a learned potential gives melt-quenched amorphous silicon aluminum titanium oxynitride (Al/(Si+Al+Ti) = 0.17, Ti/(Si+Al+Ti) = 0.1, N/(N+O) = 0.33) a volumetric mass density of 2.704 g/cm^3, a number density of 78.125 atoms/nm³ and an average cation CN of 4.098.

RPBE predicts that intermetallic Zr3Al (space group Pm-3m) has a DFT (RPBE) adsorption energy for H* of -0.90 eV and a DFT-RPBE adsorption energy of atomic hydrogen minus that of OH of 1.03 eV.

r²SCAN predicts that CoNi4Pt7 (space group P-1) has an electronic density of states N(EF) with SO coupling of 0.96 per eV per atom and a cohesive energy including spin-orbit coupling of 4.99 eV per atom.

r²SCAN predicts that the (100) surface of Mg2HfGa5 (space group I4/mmm) (4.0 Å film) has a WF of 4.0 eV.